FeAl$_{3}$O$_{6}$ [#146] (temperature: 300) was studied in r2SCAN+U, where its r2SCAN+U BTE 4ph share of heat-carrying phonon scattering at room temperature equals 2.7 % and its r2SCAN+U BTE phonon MFP at 50% thermal conductivity accumulation at room temperature equals 68.4 nm.
CdI2-type cobalt(IV) oxide was studied in r2SCAN+U+rVV10, where its r2SCAN+U BTE 4ph share of heat-carrying phonon scattering at room temperature equals 5.0 % and its r2SCAN+U BTE phonon MFP at 50% thermal conductivity accumulation at room temperature equals 106.5 nm.